Simulation summary

crystal, space group, method, result
Mn4C5, I4/m, DFT (r2SCAN), lowest zone-centre optic mode frequency (negative when imaginary) 125.5 cm-1
RbScSiO4, P21/m, DFT (r2SCAN), m_e* along b 1.5 m_0; electron effective mass along a direction 2° from [001] 1.9 m_0; electron effective mass at 2° from the normal to the bc plane 14 m_0